Computed values

Formula	Method	Remark	Result
TaSi₂ (101̄0) [P6₄22]/BiInO₃ (100) [Pna2₁] interface	r2SCAN+rVV10	this method failed a lab check: work of separation	work of interfacial separation 2.39 J m⁻²
Ba₂CaWO₆ (101) [I4/m]/LiO (0001) [P6₃/mmc] interface	r2SCAN+rVV10	-	work of interfacial separation 1.70 J m⁻²; smallest cross-interface atomic separation 1.80 angstrom; dipole potential step across the interface 0.531 eV
Ta₂B (101) [I4/mcm]/Ru (0001) [P6₃/mmc] interface	r2SCAN+rVV10	-	work of interfacial separation 5.31 J m⁻²; smallest cross-interface atomic separation 2.23 angstrom; ΔΦ (Ta₂B relative to Ru) -1.26 eV
Co₂MnGe (110) [Fm3̄m]/Co₂FeAl (110) [Fm3̄m] interface	r2SCAN+rVV10	-	work of interfacial separation 5.21 J m⁻²; smallest cross-interface atomic separation 2.44 angstrom; ΔΦ (Co₂MnGe relative to Co₂FeAl) -0.154 eV
Rb₂O (100) [Fm3̄m]/RbH (100) [Fm3̄m] interface	r2SCAN+rVV10	-	work of interfacial separation 0.291 J m⁻²; smallest cross-interface atomic separation 2.80 angstrom; dipole potential step across the interface -0.853 eV
YNiBi (110) [F4̄3m]/CuInSe₂ (110) [I4̄2d] interface	r2SCAN+rVV10	-	work of interfacial separation 1.28 J m⁻²; smallest cross-interface atomic separation 2.39 angstrom; dipole potential step across the interface -1.11 eV
ZnS (100) [F4̄3m]/YCuS₂ (101) [Pnma] interface, fit 2	r2SCAN+rVV10	-	work of interfacial separation 0.614 J m⁻²; smallest cross-interface atomic separation 2.17 angstrom; dipole potential step across the interface -0.0284 eV
ZnTe (110) [F4̄3m]/ScNiSb (110) [F4̄3m] interface	r2SCAN+rVV10	-	work of interfacial separation 1.71 J m⁻²; smallest cross-interface atomic separation 2.60 angstrom; dipole potential step across the interface -0.00523 eV
LuS (100) [Fm3̄m]/GaSe (0001) [P6₃/mmc] interface	r2SCAN+rVV10	this method failed a lab check: work of separation	work of interfacial separation 0.60 J m⁻²
C2/m Ga2O3(100) on C2/m Ga4GeO8(001)	r2SCAN+rVV10	-	work of interfacial separation 1.51 J m⁻²; smallest cross-interface atomic separation 1.86 angstrom; dipole potential step across the interface -1.22 eV
RuAl (111) [Pm3̄m]/Bi₂Te₃ (0001) [R3̄m] interface	r2SCAN+rVV10	this method failed a lab check: work of separation	work of interfacial separation 2.63 J m⁻²
InTaO₄ (010) [P2/c]/AlGaN₂ (010) [Pmc2₁] [wurtzite (10-10)] interface	r2SCAN+rVV10	-	work of interfacial separation 2.30 J m⁻²; smallest cross-interface atomic separation 1.92 angstrom; dipole potential step across the interface -0.638 eV
Si₂N₂O (110) [Cmc2₁]/Al₂O₃ (011̄2) [R3̄c] interface	r2SCAN+rVV10	-	work of interfacial separation 3.25 J m⁻²; smallest cross-interface atomic separation 1.68 angstrom; dipole potential step across the interface 0.815 eV
BaAg₂ (011) [Imma]/TiAl (101) [P4/mmm] interface	r2SCAN+rVV10	-	work of interfacial separation 1.73 J m⁻²; smallest cross-interface atomic separation 2.71 angstrom; ΔΦ (BaAg₂ relative to TiAl) -2.09 eV
Sb₂Te (0001) [P3̄m1]/BaAl₂O₄ (0001) [P6₃22] interface	r2SCAN+rVV10	this method failed a lab check: work of separation	work of interfacial separation 0.421 J m⁻²
Cu(001) on C-ended MoC(0001) (tungsten carbide structure)	r2SCAN+rVV10	-	work of separation (WoS) 4.85 J m⁻²; min(W_sep, 2γ_metal) 4.04 J m⁻²; Young–Dupré contact angle 0 degrees; film–substrate separation 1.30 angstrom
Bi₂Te₃ (0001) [R3̄m]/SrWO₄ (001) [I4₁/a] interface	r2SCAN+rVV10	-	work of interfacial separation 0.27 J m⁻²; smallest cross-interface atomic separation 3.17 angstrom; dipole potential step across the interface -0.18 eV
Sr (0001) [P6₃/mmc]/ZrMo₂ (100) [Fd3̄m] interface	r2SCAN+rVV10	-	work of interfacial separation 2.08 J m⁻²; smallest cross-interface atomic separation 3.21 angstrom; ΔΦ (Sr relative to ZrMo₂) -1.13 eV
P-3m1 TiTe2(0001) on Fm-3m NaH(100)	r2SCAN+rVV10	this method failed a lab check: work of separation	work of interfacial separation 0.257 J m⁻²
HfO₂ (100) [P4₂/nmc]/AlGaN₂ (100) [Pmc2₁] [wurtzite (11-20)] interface	r2SCAN+rVV10	-	work of interfacial separation 2.10 J m⁻²; smallest cross-interface atomic separation 1.77 angstrom; dipole potential step across the interface -1.63 eV
Li (110) [Im3̄m]/ScTe (101̄1) [P6₃/mmc] interface	r2SCAN+rVV10	-	work of interfacial separation 1.22 J m⁻²; smallest cross-interface atomic separation 2.71 angstrom; ΔΦ (Li relative to ScTe) -0.31 eV
Fm-3m Pt(111) on I41/a NbO2(101)	r2SCAN+rVV10	this method failed a lab check: work of separation	work of interfacial separation 2.11 J m⁻²
MoO₂ (001) [P4₂/mnm]/HfO₂ (001) [P4₂/nmc] interface	r2SCAN+rVV10	this method failed a lab check: work of separation	work of interfacial separation 2.98 J m⁻²
ScTaO₄ (110) [P2/c]/PbS (110) [Fm3̄m] interface	r2SCAN+rVV10	-	work of interfacial separation 0.52 J m⁻²; smallest cross-interface atomic separation 2.42 angstrom; dipole potential step across the interface 0.14 eV